crystal  space group  functional  result
PbSe  P6_3/mmc  rev-vdW-DF2  unit cell volume 118.8 Å³; number of formula units Z 2
Ga4Sb3N  P-43m  PBEsol  unit cell volume 186.4 Å³; number of formula units Z 1
AuIn3P2Se2  P-4m2  OFR2  unit cell volume 210.6 Å³; number of atoms in the cell 8; volume per atom 26.32 Å³
Ba2IrCuAl4  Amm2  r²SCAN  unit cell volume (16 atoms) 382.4 Å³
YCu2As2  P-3m1  PBEsol  cell volume V 90.24 Å³; number of formula units Z 1
Na5Li(C2O4)3  P1  r2SCAN+rVV10  volume of the unit cell 531.8 Å³; number of atoms in the cell 48
FeMoCl4  I4/m  r2SCAN+U+rVV10  unit-cell volume (24 atoms) 612.7 Å³
TiIrFeGe  I-4m2  PET-OMat-S (machine-learned potential)  cell volume (Z = 2) 108.7 Å³; volume per atom 13.59 Å³
Ni2Ge  P63/mmc  MACE-MPA-0 (machine-learned potential)  conventional cell volume (Z = 2) 71.24 Å³
TiNb2C  P63/mmc  r²SCAN  volume of the conventional unit cell (8 atoms) 121.0 Å³; volume per atom 15.12 Å³
V6SnSb  Pm-3  PBE  cell volume (Z = 1) 121.1 Å³; volume per atom 15.14 Å³
gamma-CuBr  F-43m  PET-MAD-S 1.6+D3(BJ) (machine-learned potential)  cell volume V 176.7 Å³; number of formula units Z 4
NbO(SeO3)F  P2_12_12_1  r2SCAN+rVV10  unit cell volume 394.5 Å³; number of atoms in the cell 28
Rb4WS4  P-43m  PBEsol  unit cell volume 287.3 Å³; number of atoms in the cell 9
orthorhombic NdNiO3  -  r2SCAN+U  unit-cell volume (20 atoms) 223.0 Å³
GeTe  P3m1  vdW-DF-C09  volume of the unit cell 60.53 Å³; number of atoms in the cell 2
Ba3La  Fm-3m  HSE06  unit cell volume 906.7 Å³; number of atoms in the cell 16
K2Sc9Te10  P-3m1  r2SCAN+rVV10  conventional cell volume 596.8 Å³; number of atoms in the cell 21
Sc2Ga3N5  Pm  r²SCAN  cell volume (20 atoms) 243.2 Å³
VMoPt8  P4/m  r²SCAN  volume of the conventional unit cell 149.8 Å³; number of formula units Z 1
La5AuZn4  P4/mmm  r²SCAN  unit-cell volume 265.1 Å³; number of formula units Z 1; volume per atom 26.51 Å³
α-Na2IrO3  -  rVV10  unit cell volume (24 atoms) 280.1 Å³
MnPSe3  C2/m  rev-vdW-DF2  cell volume 464.2 Å³; number of atoms in the cell 20
Pb6CdSnSe8  P2/m  SevenNet-0 (machine-learned potential)  cell volume 462.6 Å³; number of formula units Z 1
Au2AgPd2Zn2  C2/m  HSE06  volume of the unit cell (14 atoms) 221.6 Å³
Cd2PtO4  Pbam  r²SCAN  volume of the conventional unit cell (Z = 2) 171.5 Å³
CrIr  P4/mmm  r²SCAN  unit cell volume 25.77 Å³; number of formula units Z 1
Hf6NbC4N3  R3m  r²SCAN  cell volume V (hexagonal axes) 504.1 Å³; number of formula units Z 3
InGaP2  Pmc2_1  PBE  unit-cell volume 188.1 Å³; number of atoms in the cell 8
BaAg2Se2  I4/mmm  PBEsol  unit cell volume 237.6 Å³; number of formula units Z 2; volume per atom 23.76 Å³
SbOF3  P-1  r2SCAN+D4  unit-cell volume (Z = 4) 278.2 Å³
InB2N2Sb  P3m1  r2SCAN+D3(BJ)  volume of the conventional unit cell (Z = 1) 72.12 Å³; volume per atom 12.02 Å³